DFT results

BeGeP2 in Pna21, #33
functional: r2SCAN
unit cell volume: 280.2 Å³
number of formula units Z: 4

Ca7Mn16SiAs16 in Cm
functional: r2SCAN
unit cell volume: 1712 Å³
number of atoms in the cell: 80

PtTeSe in P3m1, #156
functional: PBE+D3(BJ)
unit cell volume: 65.07 Å³
number of formula units Z: 1

Sc6In2N5 in P63/mmc
functional: r2SCAN+rVV10
unit cell volume: 365.3 Å³
number of atoms in the cell: 26